Computed values

Crystal, Method, Remark, Result
NiPt on amorphous HfO2, r²SCAN with HSE06 band edges, a learned potential made the glass; doubtful, p-type SBH 3.054 eV
a-Si0.6Sr0.4O1.6/GaN interface, r²SCAN with hybrid band edges, a learned potential made the glass, valence band offset (barrier for holes) 1.912 eV
MoRh gate on a-ZrO2, r²SCAN with HSE06 band edges, a learned potential made the glass; doubtful, p-type SBH 3.65 eV
a-Ca0.7Ta0.3O1.45/GaN interface, r²SCAN with hybrid band edges, a learned potential made the glass, valence band offset (barrier for holes) 1.137 eV
La3Pd on amorphous ZrO2, r²SCAN with HSE06 band edges, a learned potential made the glass; doubtful, p-type SBH 4.345 eV
"crystalline Ta gate on a-HfO2, interfacial oxygen 2 nm⁻²", r²SCAN with HSE06 band edges, a learned potential made the glass; doubtful, p-type SBH 4.155 eV
"crystalline HfAlN2 gate on a-HfO2, interfacial oxygen 2 nm⁻²", r²SCAN with HSE06 band edges, a learned potential made the glass; doubtful, p-type SBH 4.687 eV
monolayer BiOCl on Sb(0001), r²SCAN+rVV10 with HSE06 band edges, "this method failed a lab check: a barrier's change between two contacts, against spectra", p-type SBH 3.538 eV
a-Al0.7Zn0.3O0.98N0.25/GaN interface, r²SCAN with hybrid band edges, a learned potential made the glass, valence band offset (barrier for holes) 0.253 eV
SrAg5(10-10) [P6/mmm]/PdSe2(001) [Pbca] interface, r²SCAN+rVV10 with HSE06 band edges, this method failed a lab check: a barrier's change between two metals on one substrate, p-type SBH 0.31 eV
WSi2 contact to Cd2SeTe(001), r²SCAN with HSE06 band edges, this method failed a lab check: a barrier's change between two contacts on one III–V crystal; this method failed a lab check: a barrier's change between two nitrides or other such compounds on Si or Ge, p-type SBH 1.07 eV